1. La₂Ir₃AgAs₄ (space group P-4m2, tetragonal): r²SCAN unit cell volume (Z = 1) 193.7 Å³, volume per atom 19.37 Å³
2. K₂Li₂TiS₄ (space group Ccce, orthorhombic): HSEsol unit cell volume (36 atoms) 815.8 Å³
3. SmBiO₂Br₂ (space group P4mm, tetragonal): r2SCAN+rVV10 unit cell volume 122.3 Å³, number of atoms in the cell 6, volume per atom 20.38 Å³
4. Na₄PbO₄ (space group P-1, triclinic): r²SCAN unit cell volume (18 atoms) 277.9 Å³
5. SrCaAg2As2 (space group P-3m1): r²SCAN unit cell volume 141.4 Å³, number of formula units Z 1, volume per atom 23.56 Å³
6. zinc-blende CdTe (space group F-43m, cubic): Stillinger-Weber (force field) unit cell volume 275.4 Å³, number of formula units Z 4
7. CuMgHBr₂ (space group P2/m, monoclinic): MACE-MPA-0 (machine-learned potential) unit cell volume (5 atoms) 103.5 Å³
8. MnPd2Al6 (space group I4/mmm): r²SCAN unit cell volume (Z = 2) 310.1 Å³, volume per atom 17.23 Å³
9. CsRbCd2Bi2 (space group P4mm): r²SCAN unit cell volume 228.8 Å³, number of atoms in the cell 6
10. EuPdGe₃ (space group I4mm, tetragonal): SevenNet-0 (machine-learned potential) unit cell volume 205.8 Å³, number of formula units Z 2
11. Pt₅Zn₃ (space group R-3m, rhombohedral): MS0 unit cell volume (hexagonal axes, 24 atoms) 339.9 Å³
12. CaNi₃Al₂ (space group P6/mmm, hexagonal): PBEsol unit cell volume 88.24 Å³, number of atoms in the cell 6
13. Zr₂S (space group P-3m1, trigonal): r2SCAN+SOC unit cell volume (Z = 1) 60.98 Å³
14. LaRhBi (space group Pnma, orthorhombic): r²SCAN unit cell volume (12 atoms) 296.6 Å³
15. Ta2W2Cu (space group I4/mmm): PBEsol unit cell volume 156.7 Å³, number of atoms in the cell 10
16. CsClF₆ (space group R-3, rhombohedral): r²SCAN unit cell volume (hexagonal axes) 404.9 Å³, number of atoms in the cell 24, volume per atom 16.87 Å³
17. LiInS₂ (space group P3m1, trigonal): PBE unit cell volume (4 atoms) 93.96 Å³
18. Cu₅Sc₂AlF₂₄ (space group P2/m, monoclinic): r2SCAN+U unit cell volume 521.3 Å³, number of formula units Z 1
19. Y₂SeS₂ (space group C2/c, monoclinic): PET-OMat-S (machine-learned potential) unit cell volume (20 atoms) 546.0 Å³
20. MgCrO₄ (space group P6₃mc, hexagonal): r²SCAN unit cell volume (Z = 2) 145.3 Å³
21. CsCaBr₃ (space group P4/mbm, tetragonal): PBEsol+D3(BJ) unit cell volume (Z = 2) 330.7 Å³
22. Al₃SeS₂Cl₃ (space group Pmn2₁, orthorhombic): r2SCAN+rVV10 unit cell volume 436.5 Å³, number of formula units Z 2, volume per atom 24.25 Å³
23. C₁₂H₂₃PSe (space group P-1, triclinic): r2SCAN+rVV10 unit cell volume (Z = 2) 617.2 Å³
24. BaMg₄La (space group F-43m, cubic): PET-MAD-S 1.6 (machine-learned potential) unit cell volume 746.8 Å³, number of atoms in the cell 24
25. CuZr2 (space group C2/m): PET-OMat-S (machine-learned potential) unit cell volume 233.3 Å³, number of formula units Z 4
26. CsLi₂CeCl₆ (space group R-3, rhombohedral): r2SCAN+U unit cell volume (hexagonal axes, Z = 3) 980.1 Å³
27. CsNd₈Co₈Si₈ (space group Cmmm, orthorhombic): r2SCAN+rVV10 unit cell volume 1198 Å³, number of atoms in the cell 50
28. Nb₂V₄O₉ (space group P-3c1, trigonal): r2SCAN+U unit cell volume (Z = 2) 328.2 Å³, volume per atom 10.94 Å³
29. NiSe₂ (space group P-3m1, trigonal): r2SCAN+rVV10 unit cell volume (Z = 1) 54.12 Å³
30. InTiF₅ (space group Imm2, orthorhombic): PBEsol unit cell volume (14 atoms) 265.5 Å³
31. HfW₂O₈ (space group P-3m1, trigonal): rVV10 (remark: doubtful: it relaxed to a cell whose proportions differ from the given one's by over 8%) unit cell volume 176.6 Å³, number of formula units Z 1
32. β-cristobalite SiO₂ (space group I-42d, tetragonal): PBEsol unit cell volume (Z = 4) 183.9 Å³